First-principles data

With r²SCAN, we obtain for TaK₂PN₄ (I4̄) a m$_e$* of 1.00 mₑ. With r²SCAN, we obtain for Sc$_5$Ni$_2$Ge (I4/mcm) an intraband plasma frequency of 2.01 eV, an rms Fermi velocity ⟨v_F²⟩^(1/2) of 1.73 ×10⁵ m/s, an electrical resistivity times electron MFP of 23.0 ×10⁻¹⁶ Ω m², a lowest Drude plasma frequency of 1.83 eV, a max. plasma freq. of 2.33 eV and a product of resistivity and electron mean free path along the most favourable axis of 19.4 ×10⁻¹⁶ Ω m². With r2SCAN+rVV10, we obtain for Rb$_2$BaPaS$_4$ (P2/m) a saturation magnetization of 0.047 T. With r2SCAN+rVV10, we obtain for BaAl$_2$S$_4$ (P4/nbm) a bulk-to-shear modulus ratio of 1.73, a speed of sound (longitudinal) of 4.75 km s⁻¹, a transverse elastic wave velocity v$_t$ of 2.71 km s⁻¹, a Debye velocity of 3.02 km s⁻¹, a θ$_{Debye}$ of 306 K and an amorphous limit of the lattice thermal conductivity of 0.66 W/mK. With r²SCAN, we obtain for W$_{17}$O$_{47}$ (P2/m) a net magnetic moment μ of 0.00 μB/atom. With r²SCAN, we obtain for Sr$_4$PtZr$_3$O$_{12}$ (P$\bar{1}$) a Fröhlich α (electrons) of 2.10, an electron polaron binding energy E$_p$ of 141 meV, a Fröhlich electron-phonon coupling parameter for holes of 4.68, a hole polaron stabilization energy of 327 meV and a mean energy of the longitudinal polar phonons of 65 meV. With PET-MAD-S 1.6 (machine-learned potential), we obtain for ScAg$_5$ (C2/m) an E$_f$ of -0.12 eV/atom. Calculations on Fr$_2$LiLaI$_6$ (Fm$\bar{3}$m) with r2SCAN+rVV10 yield an E above hull of 3 meV atom⁻¹, a density of 5.05 g/cm^3 and a formation enthalpy with spin-orbit coupling of -1.674 eV/atom.